Calculated properties

ZnBeS2 (Pmc21, no. 26)
functional: r2SCAN
number of 3d electrons per zinc atom in filled states: 10
VBM-referenced center of mass of the occupied Zn 3d partial DOS: -6.23 eV
number of 3p electrons per sulfur atom in filled states: 4.9
VBM-referenced center of mass of the occupied S 3p partial DOS: -2.82 eV

C18H16BNO4 (Cc, no. 9)
functional: r²SCAN+rVV10
electron effective mass along [101]: 15 mₑ
effective electron mass at 28° to the [10−1] direction: 34 mₑ

Ra3Ru2O9 (R-3c, no. 167)
functional: HSE06
calculated minimum direct band gap: 1.09 eV

amorphous 64ZnO–16.3Ga2O3–19.8ZrO2 (mol%)
functional: r²SCAN+rVV10
remark: a learned potential made the glass
harmonic heat capacity at 500 K: 0.566 J/(g K)
harmonic heat capacity at 600 K: 0.583 J/(g K)

Na2YMoO4(PO4) (Ibca, no. 73)
functional: r2SCAN
sodium electric field gradient (Vzz): -1.58 ×10²¹ V/m²
EFG asymmetry parameter η at the Na site: 0.51
absolute value of eQV_zz/h at the sodium nucleus: 3.97 MHz
highest Na NQR frequency: 2.07 MHz
yttrium electric field gradient (Vzz): -2.51 ×10²¹ V/m²
EFG asymmetry parameter η at the Y site: 0.43

Na2BeB2O5 (C2/c), at 600 K
functional: r2SCAN
cubic anharmonicity of the forces at classical thermal amplitudes as a percentage of the harmonic term: 20
Γ_4ph as a percentage of Γ_total for heat-carrying phonons: 33
wave-like tunneling share of κL in percent: 40

rock-salt muriate of potash, O_Cl, 6.25% O doping
functional: r2SCAN
unit-cell parameter a: 6.251 Å
average distance from the dopant site to its 6 nearest neighbors: 2.973 Å
relative change in volume per atom: -1.859 %

BiMn(AsO4)2 (I-4m2, no. 119)
functional: r²SCAN+U
⟨q_Bader⟩(Bi): 2.33 e
⟨q_Bader⟩(Mn): 1.72 e
⟨q_Bader⟩(As): 2.79 e
⟨q_Bader⟩(O): -1.20 e

SmZrF7 (P21, no. 4)
functional: r2SCAN
me* (DOS): 5.3 mₑ
electron effective density of states (Nc) at 300 K: 3.1e+20 per cm³
energy offset of the second conduction band from the first: 0.00 eV
hole mass: 23 mₑ
m*_DOS,h: 17 mₑ
effective density of states at the valence band edge at 300 K: 1.8e+21 per cm³

Li2V18O39 (C2/m, no. 12)
functional: r²SCAN+U
ħω_p: 0.92 eV
Fermi velocity vF (rms): 1.99 ×10⁵ m/s
ρ0λ product: 146 ×10⁻¹⁶ Ω m²
smallest intraband plasma frequency: 0.07 eV
ħω_p (max): 1.59 eV
ρ0λ along the best axis: 49.4 ×10⁻¹⁶ Ω m²

CaVSi2O6 (C2/c, no. 15)
functional: r²SCAN+U
Ca RMS displacement per axis at 0 K: 0.049 Å
V RMS displacement per axis at 0 K: 0.039 Å
Si RMS displacement per axis at 0 K: 0.040 Å
O RMS displacement per axis at 0 K: 0.055 Å

RbCaAs (P4/nmm, no. 129), for T = 600 K
functional: r²SCAN+rVV10
wavenumber below which vibrational modes carry 50% of the heat current: 64 cm-1
wavenumber below which vibrational modes carry 90% of the heat current: 204 cm-1